DFT results

Within DFT-PBEsol, Ag4C4N4STe3 in Pm, monoclinic ((001) biaxial strain, ε∥ = +4.5%, ε⊥ = 0) is found to have a R at 589 nm of 19.55 %, an optical constant n at 589 nm of 2.571, an optical constant n at 193 nm of 1.659 and an extinction coefficient at 193 nm of 1.042.